- La3MoW2N6 (lanthanum molybdenum tungsten nitride) (#12): r²SCAN volume of the unit cell 346.3 Å³, number of formula units Z 2
- Ba3Rh4 intermetallic (#71): r²SCAN volume of the unit cell (14 atoms) 392.6 Å³, volume per atom 28.04 Å³
- Mg2AgIn (I4/mmm): r²SCAN volume of the unit cell (Z = 2) 161.7 Å³
- Na2SrPbCl6 (R3): GGA-PBEsol volume of the unit cell (hexagonal axes, 30 atoms) 844.6 Å³, volume per atom 28.15 Å³
- Ho2O2Se (#139): r²SCAN volume of the unit cell (10 atoms) 172.4 Å³
- Co2RuSn (Fm-3m): r²SCAN+rVV10 volume of the unit cell 220.9 Å³, number of formula units Z 4
- NbTiAl10 intermetallic (#149): GGA-PBEsol volume of the unit cell (12 atoms) 192.4 Å³
- LaPo (lanthanum polonide) (#225): rev-vdW-DF2 volume of the unit cell 293.1 Å³, number of formula units Z 4, volume per atom 36.64 Å³
- ReMn intermetallic (#221): r²SCAN volume of the unit cell 27.22 Å³, number of atoms in the cell 2
- gamma-titanium monoaluminide (#123): GGA-PBEsol volume of the unit cell 31.55 Å³, number of atoms in the cell 2, volume per atom 15.78 Å³
- In2GaAl3P6 (indium gallium aluminum phosphide) (#8): LDA volume of the unit cell 519.5 Å³, number of atoms in the cell 24
- MnSb4 (manganese antimonide) (#69): r²SCAN volume of the unit cell 547.5 Å³, number of formula units Z 4
- KNbTe2 (potassium niobium telluride) (#187): GGA-PBEsol volume of the unit cell 109.2 Å³, number of formula units Z 1
- LaPtRhGe2 (lanthanum platinum rhodium germanide) (#129): r²SCAN+SOC volume of the unit cell (Z = 2) 189.7 Å³
- rock-salt ZrN (Fm-3m): r²SCAN volume of the unit cell 96.53 Å³, number of atoms in the cell 8
- Cd6S4SeTe (#156): PET-OMat-S (machine-learned potential) volume of the unit cell (12 atoms) 339.8 Å³